tetragonal ordered CdSn0.5Ge0.5P2 [I-4] was studied in PBEsol, where its conventional cell volume equals 377.0 Å³, its number of atoms in the cell equals 16 and its volume per atom equals 23.56 Å³.
Within LDA, trigonal ordered In0.5Ga0.5N [P3m1] is found to have a conventional cell volume of 52.25 Å³ and a number of atoms in the cell of 4.
orthorhombic ZrIn3 [Fmmm] was studied in SG4, where its conventional cell volume (16 atoms) equals 348.9 Å³ and its volume per atom equals 21.80 Å³.
Within PET-OMat-S (machine-learned potential), orthorhombic NiSn4 [Fmmm] is found to have a conventional cell volume (20 atoms) of 492.1 Å³.
tetragonal CuZnGaS3 [I-42d] was studied in r2SCAN+rVV10, where its conventional cell volume equals 897.1 Å³ and its number of formula units Z equals 8.
trigonal AlSiS3 [P-31m] was studied in HSE06, where its conventional cell volume (10 atoms) equals 192.1 Å³.
Within r2SCAN+SOC, orthorhombic LaYCu2In6 [Amm2] is found to have a conventional cell volume (Z = 2) of 464.6 Å³.
Within HSE06, cubic lutetium dihydride is found to have a conventional cell volume of 127.0 Å³ and a number of formula units Z of 4.
bcc gold was studied in PBEsol, where its conventional cell volume (2 atoms) equals 34.09 Å³.
PdH2I8 [P-1] was studied in r2SCAN+rVV10, where its conventional cell volume (11 atoms) equals 380.3 Å³.
KAgSe [P4/nmm] was studied in PBE, where its conventional cell volume equals 161.2 Å³ and its number of formula units Z equals 2.
Within r2SCAN, orthorhombic La2FeO4 [Fmmm] is found to have a conventional cell volume (Z = 4) of 381.2 Å³.
Within PBEsol, rhombohedral Ti3Cr2 [R-3m] is found to have a conventional cell volume (hexagonal axes) of 211.9 Å³ and a number of formula units Z of 3.
tetragonal europium orthovanadate [I41/amd] was studied in PBE, where its conventional cell volume (Z = 4) equals 345.4 Å³.
Within Stillinger-Weber (force field), trigonal Cd8S5Te3 [P3m1] is found to have a conventional cell volume of 447.4 Å³ and a number of formula units Z of 1.
BaZnCu [P-6m2] was studied in PET-OMat-S (machine-learned potential), where its conventional cell volume equals 80.95 Å³ and its number of atoms in the cell equals 3.
bcc niobium was studied in LAK, where its conventional cell volume equals 38.00 Å³, its number of atoms in the cell equals 2 and its volume per atom equals 19.00 Å³.
monoclinic HfSi2CGe2 [Cm] was studied in PBE, where its conventional cell volume (12 atoms) equals 217.9 Å³.
Within r2SCAN+rVV10, cubic Fr2NaInI6 [Fm-3m] is found to have a conventional cell volume (Z = 4) of 1724 Å³.
tetragonal Na4Ni2Si23 [P42/mmc] was studied in HSE06, where its conventional cell volume (Z = 2) equals 1073 Å³ and its volume per atom equals 18.50 Å³.
Within r2SCAN, cubic PtGeS [P213] is found to have a conventional cell volume of 205.4 Å³ and a number of formula units Z of 4.
Within r2SCAN+rVV10, α-GeTe [R3m] is found to have a conventional cell volume (hexagonal axes, 6 atoms) of 162.8 Å³.
Within rev-vdW-DF2, orthorhombic PdSiS3 [Cmmm] is found to have a conventional cell volume (20 atoms) of 417.6 Å³.
monoclinic KEuPSe4 [P21/m] was studied in r2SCAN+rVV10, where its conventional cell volume (Z = 2) equals 398.3 Å³.
monoclinic HfZrS2Se2 [Pm] was studied in r2SCAN+rVV10, where its conventional cell volume equals 144.1 Å³ and its number of formula units Z equals 1.
Within r2SCAN+D3(BJ), KNaCdTe2 [I-4m2] is found to have a conventional cell volume of 328.6 Å³, a number of atoms in the cell of 10 and a volume per atom of 32.86 Å³.
Within HSE06, monoclinic MgCd5S2Se4 [Cm] is found to have a conventional cell volume (24 atoms) of 655.2 Å³.
Within MS-PBEl, trigonal BaBiAsO6 [P312] is found to have a conventional cell volume (Z = 1) of 144.4 Å³.
Li2Si3GeAs6 [P1] was studied in r2SCAN, where its conventional cell volume equals 262.4 Å³ and its number of formula units Z equals 1.
Within r2SCAN, tetragonal Li2AlSi3 [P-4m2] is found to have a conventional cell volume (Z = 1) of 100.4 Å³.
WSiC2 [P3m1] was studied in PET-OMat-S (machine-learned potential), where its conventional cell volume equals 93.43 Å³ and its number of formula units Z equals 2.
Within r2SCAN, cubic zinc telluride [F-43m] is found to have a conventional cell volume (8 atoms) of 228.4 Å³.